* HfRuFe4 (space group F-43m): r2SCAN meta-GGA volumetric mass density 10.23 g/cm^3, mean nearest-neighbor separation 2.572 angstrom, lattice parameter along the a axis 6.886 angstrom, average Hf-site bond length (16 nearest neighbors) 2.887 angstrom
* a-Al0.46Ba0.2Mg0.19Si0.15O1.073N0.204: r2SCAN+rVV10 (remark: a learned potential made the glass) specific mass 3.69 g/cm^3
* CuAuTa2Se5 (space group P21/m): r2SCAN+rVV10 volumetric mass density 8.78 g/cm^3, energy relative to competing phases 64 meV per atom, atomisation energy per atom 4.88 eV/atom, electronic density of states at the Fermi level N(EF) 0.35 per eV per atom
* CaCo2O3 (space group Cmmm): r2SCAN meta-GGA volumetric mass density 4.838 g/cm^3, mean nearest-neighbor separation 1.987 angstrom, lattice parameter along the a axis 3.835 angstrom, lattice parameter b 11.36 angstrom, c-axis lattice parameter 3.246 angstrom, average Co-site bond length (4 nearest neighbors) 1.902 angstrom
* NaBiP2Se6 (space group P2_1): r2SCAN meta-GGA volumetric mass density 4.86 g/cm^3, energy relative to competing phases 15 meV per atom, atomisation energy per atom 2.97 eV/atom
* Au2Ag (space group I4/mmm): DFT (PBEsol) volumetric mass density 16.36 g/cm^3, mean nearest-neighbor separation 2.812 angstrom, lattice parameter along the a axis 3.383 angstrom, c-axis lattice parameter 8.903 angstrom, average Ag-site bond length (10 nearest neighbors) 2.844 angstrom
* Fe72Nb11Si9B8 amorphous alloy: r2SCAN meta-GGA (remark: a learned potential made the glass) gravimetric density 7.398 g/cm^3, mean coordination number 12.216, mean bond distance 2.578 angstrom, E_form 0.007 eV/atom
* In2Ge2Te5 (space group P1): r2SCAN+rVV10 volumetric mass density 5.84 g/cm^3, energy relative to competing phases 34 meV per atom, atomisation energy per atom 3.12 eV/atom